| crystal | symmetry | method | net moment per formula unit [μB] |
|---|---|---|---|
| CaSn(CO3)2 | P-1 | r²SCAN+rVV10 | 0.00 |
| CdGd2O2Se2 | P42/nmc | PBE+U | 0.00 |